Computed values

| compound | symmetry | method | result |
|---|---|---|---|
| PdVF6 | P-1 | r2SCAN+U | net magnetic moment μ 0.0 μB/atom |
| Cs2SrNiF6 | Fm-3m | r2SCAN+U | mean atomic volume 18 Å3/atom |
| Ag2CdSiSe4 | I-42m | r2SCAN+rVV10 | phonon cut-off frequency ν_max 427 cm-1; highest Γ-point LO phonon wavenumber 427 cm-1; average phonon frequency 150 cm-1; Debye temperature θD from the average phonon frequency 287 K; largest frequency gap in the phonon band structure 158 cm-1; ZPE 27.8 meV/atom |
| NaAs4O6At | P6/mmm | r2SCAN+rVV10 | m*_DOS (electrons) 0.44 m_0; conduction-band effective DOS at 300 K 7.4e+18 per cm³; energy distance from the lowest conduction band to the next 0.07 eV; effective mass of holes 0.83 m_0; hole DOS effective mass 1.9 m_0; effective valence band density of states (300 K) 6.8e+19 per cm³ |